Computed values

We ran r2SCAN on V₅As₄ (space group I4/m, tetragonal) and found that its bulk modulus −V(∂P/∂V) is 90.6 GPa. When the monolayer lead iodide/titanium(101̄0) interface is calculated with r2SCAN+rVV10 (remark: the sheet didn't stay whole), the work of adhesion W_adh for rigid separation is 2.25 J m⁻², the interfacial separation d_int is 2.27 angstrom, the contact work function is 3.95 eV and the shift of the vacuum level caused by the 2D overlayer is 0.417 eV. We ran r2SCAN on Ti₂N (space group P3̄m1, trigonal) and found that its net magnetic moment μ is 0.15 μ_B/atom. We ran HSE06 + SOC on holes in Ba5As2OS (space group Cmc21) and found that its thermopower at 300 K for a doping level of 1e+18 cm⁻³ is 414 uV/K, its thermopower at 300 K for a doping level of 1e+19 cm⁻³ is 223 uV/K, its thermopower at 300 K for a doping level of 1e+20 cm⁻³ is 76 uV/K and its thermopower at 300 K for a doping level of 1e+21 cm⁻³ is 18 uV/K. When Na₂Zn(SO₄)₂·4H₂O (space group P2₁/c, monoclinic) is calculated with r2SCAN, the √⟨u_a²⟩ of H at 298 K is 0.175 angstrom, the root-mean-square displacement of hydrogen atoms along b at 298 K is 0.177 angstrom, the square root of the c-axis mean-square displacement (MSD) of H at 298 K is 0.172 angstrom, the √⟨u_a²⟩ of S at 298 K is 0.094 angstrom, the root-mean-square displacement of sulfur atoms along b at 298 K is 0.100 angstrom and the square root of the c-axis mean-square displacement (MSD) of S at 298 K is 0.097 angstrom. When a strontium oxide (100)/germanium(100) junction is calculated with r2SCAN+rVV10, the separation work is 0.673 J m⁻², the smallest cross-interface atomic separation is 1.85 angstrom and the interface dipole is -2.35 eV. When Sr on Rb's site in RbBaScSi3O9 (space group P21/c) (in the growth that favours it most) is calculated with r2SCAN with HSE06 band edges (remark: further charges may be stable), the E_form (EF at midgap) is -0.19 eV. When CrP₄ (space group C2/c, monoclinic) is calculated with r2SCAN, the mean onsite force constant of the chromium atoms is 240 N/m and the mean onsite force constant of the phosphorus atoms is 228 N/m.